Computed values

r2SCAN run on niobium monoxide (NbO) [Pm-3m], element: Li finished: mean binding energy of Li in the voids = 0.17 eV, mean voltage on filling with Li = 0.17 V, swelling on filling with Li = 5.2 %, energy above rivals once filled with Li = 198 meV per atom